With r2SCAN+U, we obtain for Mn3OF5 in Cm an absolute difference between majority- and minority-spin VBM energies of 1.08 eV and an energy of the other spin channel's band edge above the conduction band minimum of 2.78 eV. Calculations on Au3 Ba1 Ga1 in I4mm, tetragonal with TM yield a V/N of 23 A^3/atom. With r2SCAN+rVV10, we obtain for Bi2 P1 Sr2 Y2 in I4/mmm, tetragonal a main component V$_{zz}$ of the EFG tensor at Sr of -8.04 ×10²¹ V/m², a η of the EFG at Sr of 0.00, a magnitude of the Sr quadrupole coupling constant of 59.3 MHz, a Sr NQR frequency ν$_{NQR}$ (highest line) of 9.88 MHz, a main component V$_{zz}$ of the EFG tensor at Y of -19.1 ×10²¹ V/m² and a η of the EFG at Y of 0.29. Calculations on Ga3 Ge1 La2 Ni4 in P-4m2, tetragonal with DFT-r2SCAN yield a reflectance at a wavelength of 450 nm of 45 %, a reflectance at a wavelength of 550 nm of 55 %, a reflectance at a wavelength of 633 nm of 59 % and a reflectance at a wavelength of 650 nm of 59 %. With r2SCAN+U, we obtain for Fe1 Ga1 Ir1 O6 in P-31c, trigonal an in-plane (ab) electron effective mass of 0.87 m_e and an electron effective mass along c of 2.5 m_e. Calculations on Sr8As5Te in I-4 with r2SCAN+rVV10 yield a density of states at the Fermi level of 0.56 per eV per atom. With r2SCAN+U, we obtain for Ba1 Mn3 O12 P3 in Imma, orthorhombic a r.m.s. amplitude of vibration of phosphorus parallel to the a axis at 298 K of 0.070 angstrom, a u$_{rms}$(P) along b at 298 K of 0.070 angstrom, a √⟨u_c²⟩ of P at 298 K of 0.069 angstrom, a r.m.s. amplitude of vibration of oxygen parallel to the a axis at 298 K of 0.094 angstrom, a u$_{rms}$(O) along b at 298 K of 0.092 angstrom and a √⟨u_c²⟩ of O at 298 K of 0.089 angstrom. Calculations on O6 Ta2 V1 in C2/m, monoclinic with r2SCAN+U and HSE06 yield an ω$_{LO}$,max of 875 cm^-1. With DFT-HSE06, we obtain for Mg2 Nb1 Zn3 in P4/mmm, tetragonal a minimum optical phonon frequency ω$_{min}$ at the Γ point (imaginary modes negative) of 80.23 cm^-1. With r2SCAN+rVV10, we obtain for Ba4 Bi1 O1 Te1 in Cmcm, orthorhombic a 5p orbital population per Ba atom (occupied states) of 5.9, a DOS-weighted average of E − E$_F$ over occupied Ba 5p states of -14.87 eV, a 6s orbital population per Bi atom (occupied states) of 1.8, a DOS-weighted average of E − E$_F$ over occupied Bi 6s states of -10.89 eV, a 6p orbital population per Bi atom (occupied states) of 4.8 and a DOS-weighted average of E − E$_F$ over occupied Bi 6p states of -2.43 eV. Calculations on Bi1 Ti5 in P-62m, hexagonal with DFT-r2SCAN yield a real part of the dielectric function at 633 nm of 0.02 and an ε$_2$ at 633 nm of 25. With r2SCAN+rVV10, we obtain for PdSiSe in Pca21 a V/N of 18 A^3/atom. With DFT-HSE06, we obtain for Rb4MgCl6 in R-3c a theoretical band gap of 6.2 eV. With r2SCAN + SOC, we obtain for Fe1 Pt1 Sn2 Ta2 in I-42d, tetragonal (remark: The undoped crystal's own electrons and holes change the coefficient by 10 μV/K or more up to 10¹⁹ per cm³ at 900 K, and the second set's often at heavier doping and lower temperature too. Those values hang on the gap, and on giving electrons and holes the same relaxation time. HSE06 gives these bands a gap of 1.33 eV) a conductivity-to-relaxation-time ratio (undoped, a direction, 600 K) of 0.0016 ×10¹⁸ per Ω m s, a conductivity-to-relaxation-time ratio (undoped, a direction, 900 K) of 0.058 ×10¹⁸ per Ω m s, an undoped electrical conductivity over relaxation time along the c axis at 600 K of 0.0011 ×10¹⁸ per Ω m s and an undoped electrical conductivity over relaxation time along the c axis at 900 K of 0.035 ×10¹⁸ per Ω m s. Calculations on the (101) surface of Fe5Ni3 in P4/mmm with DFT-r2SCAN yield a surface formation energy of 2.5 J m-2. Calculations on Al1 In1 S2 in R3m, rhombohedral with r2SCAN with independent particles and HSE06's gap, at long wavelengths yield an independent-particle birefringence Δn in the long-wavelength limit of 0.004 and an independent-particle refractive index in the long-wavelength limit of 2.49. With r2SCAN+rVV10, we obtain for C$_{13}$H$_{10}$N$_2$O$_4$ in Pc, monoclinic a V/N of 9 A^3/atom. With r2SCAN + SOC, we obtain for holes in the valence band of Ca2 Li1 N3 Si1 in P2$_1$/c, monoclinic a maximum S²σ/τ at 300 K of 16 ×10¹⁰ W/(m K² s), a maximum S²σ/τ at 600 K of 16 ×10¹⁰ W/(m K² s) and a maximum S²σ/τ at 900 K of 15 ×10¹⁰ W/(m K² s). With r2SCAN+rVV10, we obtain for Br2 La2 Pb1 in R-3m, rhombohedral a conduction-band effective mass of 0.44 m_e. With DFT-r2SCAN, we obtain for Cr2MnGeN in Pmm2 a V/N of 13 A^3/atom. Calculations on Cd1 Cl5 Mn1 Tl1 in C2/c, monoclinic with r2SCAN+U+rVV10 yield a magnetic moment of 0.0 μB per atom. Calculations on Cu1 Se2 Y1 in Pnma, orthorhombic with DFT-r2SCAN yield a conduction-band effective mass of 0.79 m_e. With r2SCAN+rVV10, we obtain for C$_7$H$_{10}$N$_2$ in P2$_1$/c, monoclinic a m*$_{DOS}$ (electrons) of 5.7 m_e, an electron effective density of states (Nc) at 300 K of 3.4e+20 per cm³, a splitting between the lowest and second-lowest conduction bands of 0.00 eV, an effective mass of holes of 14 m_e, a valence-band density-of-states effective mass of 11 m_e and a N$_v$ at 300 K of 9.5e+20 per cm³. With DFT-r2SCAN, we obtain for In1 Ir4 Mg1 Sc2 in P4/mmm, tetragonal (remark: metallic, and in good metals electrons carry most of the heat) an electronic contribution to the thermal conductivity at 300 K (Wiedemann–Franz law) of 130 W/(m·K), a bulk-to-shear modulus ratio of 2.08, a speed of longitudinal sound waves of 4.81 km s⁻¹, a transverse wave speed c$_T$ of 2.60 km s⁻¹, a Debye velocity of 2.90 km s⁻¹, a Debye temperature of 342 K and a lower limit of lattice thermal conductivity of 0.87 W/(m·K). With DFT-r2SCAN, we obtain for F1 Ir2 La4 in Fd-3m, cubic a lanthanum 5d density of states at the Fermi energy per eV per lanthanum atom of 0.73, a lanthanum 4f density of states at the Fermi energy per eV per lanthanum atom of 0.082, an iridium 5d density of states at the Fermi energy per eV per iridium atom of 0.085 and a fluorine 2p density of states at the Fermi energy per eV per fluorine atom of 0.046. With DFT-r2SCAN, we obtain for Pt5 W1 in P-62m, hexagonal (+3% uniaxial strain along [1-100]) a minimum optical phonon frequency ω$_{min}$ at the Γ point (imaginary modes negative) of 66.26 cm^-1. With DFT-r2SCAN, we obtain for Pd4 Sn1 Y2 in R-3m, rhombohedral a N(E) within ~0.2 eV of E$_F$ of 0.436 states/eV per atom. With PBEsol + SOC, we obtain for epsilon-HfH2 in I4/mmm an a-axis resistivity at 300 K of 15 micro-ohm cm and a c-axis resistivity at 300 K of 14 micro-ohm cm. Calculations on Fe1 Mo1 Pt2 in I4/mmm, tetragonal with DFT-r2SCAN yield a real part of the dielectric function at 633 nm of 5.6 and an ε$_2$ at 633 nm of 33. With DFT-r2SCAN, we obtain for F1 Mn1 P1 Sr1 in P4/nmm, tetragonal a V/N of 18 A^3/atom. Calculations on As2 Be1 Rb4 in R-3m, rhombohedral with r2SCAN+rVV10 shifted to the HSE06 gap yield a theoretical absorption onset relative to the band gap of 0.89 eV, an optical absorption edge at 10 μm⁻¹ (direct transitions only) of 2.66 eV, a 589 nm absorption coefficient due to k-conserving transitions of 0.43 per μm and a photovoltaic efficiency limit of a 0.5 μm film from direct optical transitions of 12.2 %. With DFT-HSE06, we obtain for Cr1 F4 Mn1 in P2$_1$/c, monoclinic a maximum absolute local magnetic moment on Mn (atomic-sphere integration) of 4.23 Bohr magnetons and a maximum absolute local magnetic moment on Cr (atomic-sphere integration) of 3.10 Bohr magnetons.